DFT results

Within r²SCAN, V5Zn (C2/m) is found to have an absorption cross section per particle volume (C_abs/V) for a small sphere immersed in water, 400 to 700 nm of 11 μm²/μm³ and an absorption cross section per particle volume (C_abs/V) for a small sphere immersed in water, 700 to 1350 nm of 4.0 μm²/μm³.

Within HSE06, a vacant Br site (Va_Br) in K8At5Br3 (R-3m) (remark: further charges may be stable) is found to have a (0/+) charge transition level above the VBM of 3.14 eV and a (0/+) charge transition level below the CBM of 0.88 eV.

Within HSE06, Mn3FeNb8O24 (P2) is found to have a theoretical direct gap Eg^dir of 2.56 eV.

Within r2SCAN+rVV10, Tl5AgI4Br2 (Amm2) is found to have a principal EFG component Vzz at the Ag site of -3.04 ×10²¹ V/m², an Ag quadrupolar asymmetry parameter ηQ of 0.10, a principal EFG component Vzz at the Br site of -5.86 ×10²¹ V/m², a Br quadrupolar asymmetry parameter ηQ of 0.31, a magnitude of the Br quadrupole coupling constant of 43.7 MHz and a highest nuclear quadrupole resonance frequency of bromine of 22.2 MHz.